First-principles data

Within DFT (r2SCAN), V_Ti[0] in Ba₂ZrTiO₆ (Fm3̄m) (periodic cell with 40 atoms) (remark: doubtful: the moment doesn't fit the electron count, so bands are partly filled on this k-mesh) is found to have a net magnetic moment of the simulation cell (spin only) of 3.336 μ_B and a largest atomic spin magnetic moment of 0.436 μ_B.

Within DFT-PBEsol, V_Zn[0] in Mg₃ZnO₄ (Pm3̄m) (periodic cell with 32 atoms) (remark: doubtful: the moment doesn't fit the electron count, so bands are partly filled on this k-mesh) is found to have a net magnetic moment of the simulation cell (spin only) of 1.706 μ_B and a largest atomic spin magnetic moment of 0.124 μ_B.

V_Sn[0] (site 4 of 4) in tin monocarbide (SnC) (P6₃mc) (periodic cell with 48 atoms) was studied in HSE06+D3(BJ) (remark: doubtful), where its net magnetic moment of the simulation cell (spin only) equals 4 μ_B.

C_N (next to 3 Hf) in Hf₃Ge₃N₈ (R3) (6.25% C doping) was studied in DFT-PBE (remark: doubtful), where its net magnetic moment of the simulation cell (spin only) equals 0.998 μ_B and its largest atomic spin magnetic moment equals 0.255 μ_B.